{"formula": "Fe4N (100)/Sb2S3 (100)", "xc": "r²SCAN+rVV10 with HSE06 band edges", "remark": "this method failed a lab check: a barrier's change between two metals on one substrate", "n-type Schottky barrier height [eV]": 0.14, "p-type Schottky barrier height [eV]": 1.64}
{"formula": "rhombohedral MnNiTeS", "sg": "R3m, No. 160", "case": "for T = 300 K", "xc": "r²SCAN+rVV10", "median vg of heat-carrying phonons along the κ_max direction [km s⁻¹]": 1.6, "median τph (heat carriers, highest-κ direction) [ps]": 15}
{"formula": "YNiCu11", "sg": "C2/m", "xc": "r²SCAN", "zz component of the Y electric-field-gradient tensor in its principal axis system [×10²¹ V/m²]": -1.40, "ηQ(Y)": 0.97, "zz component of the Ni electric-field-gradient tensor in its principal axis system [×10²¹ V/m²]": 2.80, "ηQ(Ni)": 0.99, "abs(CQ) for Ni [MHz]": 11.0, "frequency of the uppermost Ni NQR line [MHz]": 6.32}
{"formula": "Pt2Al", "sg": "I4/mmm", "xc": "optPBE-vdW", "near-Fermi-level density of states (DOS, window half-width ≈ 0.4 eV) [states/eV per atom]": 0.362, "Voigt–Reuss–Hill shear modulus [GPa]": 53.64, "isotropic Young's modulus in the Voigt–Reuss–Hill (VRH) scheme [GPa]": 147.2, "elastic modulus C11 [GPa]": 290.5, "elastic modulus C12 [GPa]": 115.4, "elastic modulus C13 [GPa]": 171.2}